## Li8Mn3Si4O15 (C2)
r2SCAN+U results
conventional cell volume (60 atoms): 616.2 Å³

## InGa3Te4 (P3m1)
PET-MAD-S 1.6+D3(BJ) (machine-learned potential) results
conventional cell volume: 251.9 Å³
number of formula units Z: 1

## HfTi2N2 (Immm)
PBEsol results
conventional cell volume (10 atoms): 120.8 Å³

## SrYIn4 (I-4m2)
r2SCAN+SOC results
conventional cell volume (Z = 2): 354.6 Å³

## LiBeP (P63mc)
r2SCAN results
conventional cell volume: 72.18 Å³
number of formula units Z: 2

## AuNi2 (I4/mmm)
EAM (force field) results
conventional cell volume (Z = 2): 78.14 Å³

## V4Te7Se (P3m1)
r2SCAN+D3(BJ) results
conventional cell volume: 298.5 Å³
number of formula units Z: 1

## CaPbGeO4 (Fdd2)
LDA results
conventional cell volume (Z = 8): 795.7 Å³
volume per atom: 14.21 Å³

## CeNi3B2 (P6/mmm)
r2SCAN results
conventional cell volume (6 atoms): 67.92 Å³

## LiBaAs (P-6m2)
HSEsol results
conventional cell volume: 78.72 Å³
number of formula units Z: 1

## NpSn3 (Pm-3m)
LDA results
conventional cell volume (Z = 1): 92.75 Å³

## CdHg3S2Se2 (P3m1)
PET-OMAD-S (machine-learned potential) results
conventional cell volume: 215.0 Å³
number of atoms in the cell: 8
volume per atom: 26.87 Å³

## Ca2PdPtAu2Al4 (Amm2)
PET-OMat-S (machine-learned potential) results
conventional cell volume: 400.4 Å³
number of atoms in the cell: 20

## Hf2O (P-3m1)
PBEsol results
conventional cell volume (3 atoms): 44.77 Å³
volume per atom: 14.92 Å³

## Ca6HfSe5S3 (Fmm2)
r2SCAN results
conventional cell volume (Z = 4): 1569 Å³
volume per atom: 26.15 Å³

## wolframite InTaO4 (P2/c)
SOGGA results
conventional cell volume (Z = 2): 144.6 Å³

## Ga2Al2PSb3 (C2)
r2SCAN results
conventional cell volume: 427.4 Å³
number of formula units Z: 2
volume per atom: 26.71 Å³

## Sn2TiSe3Te3 (P3m1)
PBE+D3(BJ) results
conventional cell volume: 234.9 Å³
number of formula units Z: 1

## Cs2NaInBr6 (Fm-3m)
PBEsol results
conventional cell volume (40 atoms): 1360 Å³
volume per atom: 33.99 Å³

## CdCr4Se8 (F-43m)
r2SCAN results
conventional cell volume (52 atoms): 1166 Å³
volume per atom: 22.43 Å³

## CaPdSi2Ge (I4mm)
r2SCAN results
conventional cell volume: 183.5 Å³
number of formula units Z: 2
volume per atom: 18.35 Å³

## cubic lanthanum dihydride
PBE results
conventional cell volume (Z = 4): 182.0 Å³

## CuGa5Te8 (C2)
r2SCAN+rVV10 results
conventional cell volume: 832.2 Å³
number of atoms in the cell: 28
volume per atom: 29.72 Å³

## CsLiMgS2 (C2/m)
PBEsol results
conventional cell volume: 488.0 Å³
number of atoms in the cell: 20
volume per atom: 24.40 Å³

## NiCuSb2 (P-3m1)
r2SCAN results
conventional cell volume: 73.08 Å³
number of atoms in the cell: 4
volume per atom: 18.27 Å³

## TaRhZn (P4/nmm)
r2SCAN results
conventional cell volume: 180.6 Å³
number of formula units Z: 4
volume per atom: 15.05 Å³

## Ta2HfN3 (P-6m2)
PET-OMat-S (machine-learned potential) results
conventional cell volume (12 atoms): 135.6 Å³

## SrZrPt4 (F-43m)
PET-OMat-S (machine-learned potential) results
conventional cell volume (Z = 4): 453.4 Å³

## FeB-type hafnium monosilicide (Pnma)
MACE-MPA-0 (machine-learned potential) results
conventional cell volume: 136.2 Å³
number of formula units Z: 4
volume per atom: 17.02 Å³

## Bi4Se4I3Br (Pm)
PET-OMAD-S (machine-learned potential) results
conventional cell volume (12 atoms): 378.1 Å³
volume per atom: 31.51 Å³

## HfZrSi2O8 (C222)
PET-OMAD-S (machine-learned potential) results
conventional cell volume: 270.9 Å³
number of formula units Z: 2

## GeWO4 (C2/m)
HSE06 results
conventional cell volume (24 atoms): 242.9 Å³
volume per atom: 10.12 Å³